Crystal	Symmetry	Functional	Interband ε2 (0.5 eV)	Interband ε2 (0.75 eV)	Interband ε2 (1 eV)	Interband ε2 (1.25 eV)	Interband ε2 (1.5 eV)	Interband ε2 (2 eV)
Y2MgAg	Fm-3m, cubic	r2SCAN	44	32	21	14	13	12